DFT-HSE06 gives ZrNb2Mo in P4/mmm a bulk modulus of 159 GPa.